DFT results

PBEsol+DMFT at 600 K with U = 1 eV, J = 0.1 eV and a fixed double counting run on V2Fe3RuBeSi [Pmm2], u: 1.0, j: 0.1, double counting: fixed, bands: pbesol, kelvin: 600 finished: magnetic ions' share of the states at the poorer edge of the gap by DMFT, taken as 0 if there is no gap or a wide band sets it = 0.00 %
PBEsol+DMFT at 600 K with a fixed double counting run on TiMnH [P4/mmm], double counting: fixed, bands: pbesol, kelvin: 600 finished: magnetic ions' share of the states at the poorer edge of the gap by DMFT, taken as 0 if there is no gap or a wide band sets it = 0.00 %
r2SCAN+DMFT at 600 K with a fixed double counting run on Zr₂Ta₂Mn₃ [P6/mmm], double counting: fixed, kelvin: 600 finished: magnetic ions' share of the states at the poorer edge of the gap by DMFT, taken as 0 if there is no gap or a wide band sets it = 0.00 %
PBEsol+DMFT at 600 K with a fixed double counting run on Ti₆AuSb [Pm3̄] finished: magnetic ions' share of the states at the poorer edge of the gap by DMFT, taken as 0 if there is no gap or a wide band sets it = 0.00 %
r2SCAN+DMFT at 600 K with a fixed double counting run on CsV3Se3 [P21/m], double counting: fixed, kelvin: 600 finished: magnetic ions' share of the states at the poorer edge of the gap by DMFT, taken as 0 if there is no gap or a wide band sets it = 0.00 %
PBEsol+DMFT at 600 K with J = 0.25 eV and a fixed double counting run on CrSe₂ [P3̄m1], j: 0.25, double counting: fixed, bands: pbesol, kelvin: 600 finished: magnetic ions' share of the states at the poorer edge of the gap by DMFT, taken as 0 if there is no gap or a wide band sets it = 0.00 %
r2SCAN+DMFT at 600 K with a fixed double counting run on Fe3Ge2 [R-3m] finished: magnetic ions' share of the states at the poorer edge of the gap by DMFT, taken as 0 if there is no gap or a wide band sets it = 0.00 %
PBEsol+DMFT at 600 K with a fixed double counting run on MgCrRu2 [Fm-3m], double counting: fixed, bands: pbesol, kelvin: 600 finished: magnetic ions' share of the states at the poorer edge of the gap by DMFT, taken as 0 if there is no gap or a wide band sets it = 0.00 %
PBEsol+DMFT at 600 K run on Ba₂Ir₃O₈ [C2/m] finished: magnetic ions' share of the states at the poorer edge of the gap by DMFT, taken as 0 if there is no gap or a wide band sets it = 0.00 %
r2SCAN+DMFT at 600 K with a fixed double counting run on Hf₆CrMn₃Ga₂N₂ [R3̄m], double counting: fixed, bands: r2scan, kelvin: 600 finished: magnetic ions' share of the states at the poorer edge of the gap by DMFT, taken as 0 if there is no gap or a wide band sets it = 0.00 %
r2SCAN+DMFT at 600 K with a fixed double counting run on CaNiBN [P4/nmm], double counting: fixed, bands: r2scan, kelvin: 600 finished: magnetic ions' share of the states at the poorer edge of the gap by DMFT, taken as 0 if there is no gap or a wide band sets it = 0.00 %
PBEsol+DMFT at 600 K with a fixed double counting run on MnFe₂B₄ [Immm] finished: magnetic ions' share of the states at the poorer edge of the gap by DMFT, taken as 0 if there is no gap or a wide band sets it = 0.00 %, mean lasting moment of the Mn atoms by DMFT = 1.29 μB